DFT results

## tetragonal TcPt4 (space group I4/m, tetragonal)
r²SCAN results
cell volume (10 atoms): 149.9 Å³
volume per atom: 14.99 Å³

## Sc4InAl (space group Amm2)
MS-PBEl results
cell volume: 271.7 Å³
number of atoms in the cell: 12

## hexagonal Ni2Cu2InBi (space group P-6m2, hexagonal)
GGA-PBEsol results
unit cell volume: 89.37 Å³
number of atoms in the cell: 6

## triclinic PO (space group P-1, triclinic)
r2SCAN+rVV10 results
volume of the conventional unit cell: 607.2 Å³
number of atoms in the cell: 40